Computed values

Pt2Ge (#139) was studied in r2SCAN meta-GGA, where its superconducting temperature at other mu star (0.10) equals 0.00 K and its superconducting temperature at other mu star (0.16) equals 0.00 K.
CaPd2Si2 (#139) was studied in r2SCAN meta-GGA, where its superconducting temperature at other mu star (0.10) equals 1.2 K and its superconducting temperature at other mu star (0.16) equals 0.25 K.
Within r2SCAN meta-GGA, Ir2NbAl (#123) is found to have a superconducting temperature at other mu star (0.10) of 2.5 K and a superconducting temperature at other mu star (0.16) of 0.91 K.
Ca2Zn6Ge3 (#189) was studied in r2SCAN meta-GGA, where its superconducting temperature at other mu star (0.10) equals 0.85 K and its superconducting temperature at other mu star (0.16) equals 0.17 K.
Within r2SCAN meta-GGA, Li2AgSn (#216) is found to have a superconducting temperature at other mu star (0.10) of 0.26 K and a superconducting temperature at other mu star (0.16) of 0.00 K.
Y2Ru (#140) was studied in r2SCAN meta-GGA, where its superconducting temperature at other mu star (0.10) equals 0.33 K and its superconducting temperature at other mu star (0.16) equals 0.00 K.
YMgPd (#189) was studied in r2SCAN meta-GGA, where its superconducting temperature at other mu star (0.10) equals 3.6 K and its superconducting temperature at other mu star (0.16) equals 1.8 K.
Within r2SCAN meta-GGA, hexagonal tantalum diboride is found to have a superconducting temperature at other mu star (0.10) of 18 K and a superconducting temperature at other mu star (0.16) of 12 K.